Simulation summary

## Zn3CoFe8O16 in P-4m2
r2SCAN+U results
stiffness coefficient c11: 297 GPa
stiffness coefficient c12: 106 GPa
stiffness coefficient c13: 149 GPa
stiffness coefficient c33: 255 GPa
stiffness coefficient c44: 94.5 GPa
stiffness coefficient c66: 51.8 GPa